DFT results

Crystal	Space group	System	Method	Longest distance from Nd to its first shell of neighbours [Å]	Change in volume [%]
NdS3	Cmcm	under 1 GPa	rev-vdW-DF2	2.945	-1.807